DFT results

Within r2SCAN+rVV10, monoclinic OsCdBr<sub>6</sub> (C2/m, No. 12) is found to have a cell volume V (Z = 2) of 460.3 Å³ and a volume per atom of 28.77 Å³. Within EAM (force field), Co10Pt5Ni (Pm) is found to have a cell volume V (Z = 1) of 191.3 Å³.